{"formula": "Ag2Zr(SeO3)2F2", "sg": "Cmce", "case": "(010) surface, ending in AgO over Se", "xc": "r²SCAN", "energy of the lowest unoccupied surface state below the CBM [eV]": 0.11, "azimuthally averaged tensile surface stress [N/m]": 0.2}